With rev-vdW-DF2, we obtain for TaNbW2Se8 (Pmm2) a unit cell volume of 255.5 Å³ and a number of formula units Z of 1.
With r²SCAN, we obtain for Y2Ni4ZnP3 (P-4m2) a unit-cell volume (Z = 1) of 142.7 Å³.
Calculations on RbTaOIBr3 (P1) with HSE06+D3(BJ) yield a unit cell volume (7 atoms) of 200.7 Å³.
With MACE-MPA-0 (machine-learned potential), we obtain for Co3PdCu2 (P3m1) a unit cell volume of 73.09 Å³ and a number of atoms in the cell of 6.
Calculations on PdPtNi2GeSi (P4mm) with MACE-MPA-0 (machine-learned potential) yield a volume of the unit cell of 80.37 Å³, a number of formula units Z of 1 and a volume per atom of 13.40 Å³.
With GGA-PBEsol, we obtain for V2PdLi (P4/mmm) a cell volume (Z = 1) of 51.45 Å³ and a volume per atom of 12.86 Å³.
With HSE06, we obtain for Pb3BiV3O12 (Cc) a unit cell volume of 1287 Å³ and a number of formula units Z of 4.
With rev-vdW-DF2, we obtain for C4H5BrIN3 (P-1) a conventional cell volume of 383.6 Å³ and a number of atoms in the cell of 28.
With r2SCAN+D3(BJ), we obtain for rock-salt AlAs a unit cell volume of 143.7 Å³ and a number of formula units Z of 4.
Calculations on Ag3AuSn2Ti2Te8 (C2) with GGA-PBEsol yield a unit cell volume of 1029 Å³, a number of formula units Z of 2 and a volume per atom of 32.15 Å³.
Calculations on Ti8CN3 (C2/m) with r²SCAN yield a volume of the conventional unit cell of 301.2 Å³ and a number of formula units Z of 2.
Calculations on ZrSn2 (Fddd) with r²SCAN yield a conventional cell volume (24 atoms) of 547.2 Å³.
Calculations on FeB-type HfSi with GGA-PBEsol yield a cell volume V (8 atoms) of 134.2 Å³.
Calculations on L12 ScRh3 with GGA-PBE yield a unit cell volume of 60.52 Å³ and a number of formula units Z of 1.
With r²SCAN, we obtain for VNiCoGa (F-43m) a cell volume V of 191.6 Å³ and a number of atoms in the cell of 16.
Calculations on Si2H6Cl5SeTa (Cmc21) with r2SCAN+D3(BJ) yield a volume of the unit cell of 1188 Å³, a number of formula units Z of 4 and a volume per atom of 19.80 Å³.